Compound, Symmetry, System, Theory, Remark, Result
cubic TlCl (100)/rhombohedral KSmS2 (10-14) stack, -, -, r²SCAN+rVV10 with HSE06 band edges, 4f levels left out, VBM of TlCl relative to KSmS2 0.0990 eV; CBM of TlCl relative to KSmS2 -0.726 eV
cubic Al7Au, "Fm-3m, no. 225", -, r²SCAN, -, formation energy per atom -0.1 eV per atom
trigonal BaSb2O6 (barium metaantimonate), "P-31m, no. 162", (11-22) slab, r²SCAN, -, surface formation energy 0.9 J m⁻²
rhombohedral Ga4Rh2NiCa, "R-3m, no. 166", -, r²SCAN, -, unscreened Drude plasma energy 4.46 eV; lowest of the three principal unscreened plasma energies 2.06 eV; lowest volume plasmon energy E_p 14.58 eV; −Re(ε)/Im(ε) at a wavelength of 633 nm 0.50; percentage of solar radiation absorbed by an opaque slab 41 %; visible light transmission (VLT) through a 10 nm film 36 %
orthorhombic Ga4NAs3, "Amm2, no. 38", at the lattice parameters of Al4NAs3, r²SCAN, -, lowest optical-branch frequency at the BZ center (negative for an imaginary mode) 57.92 1/cm
cubic YKCs2Br6, "Fm-3m, no. 225", +2.4% (001) biaxial strain, evGW0@PBEsol, -, calculated band gap E_g 6.7 eV
SrBi2TiO6, R3, at 3 GPa, HSE, -, mean atomic volume 14 Å³/atom
cubic Cr3B7O13Cl boracite, -, -, r²SCAN+U, -, Curie-Weiss temperature θ_CW -23 K
cubic ZnAl2O4 (111)/orthorhombic ScAlN2 (100) [wurtzite (11-20)], -, -, r²SCAN+rVV10, -, d_min (film–substrate) 1.75 Å
monoclinic V2Sn2PtSe10, "Cm, no. 8", "2D sheet, number of layers: 2", r²SCAN+rVV10, not the ground state, cleavage energy E_cl 0.3 J m⁻²
rhombohedral Rh4HfSc2Y, "R-3m, no. 166", -, r²SCAN, -, "free-carrier plasma frequency 4.75 eV; rms Fermi velocity ⟨v_F²⟩^(1/2) 4.98 ×10⁵ m/s; ρλ 11.8 ×10⁻¹⁶ Ω m²; ω_p,min 4.63 eV; highest plasma frequency ω_p in any direction 4.82 eV; ρλ product along the best axis 11.5 ×10⁻¹⁶ Ω m²"
Sr2YMoO6, C2/m, -, r²SCAN+U and HSE06, -, static k value 34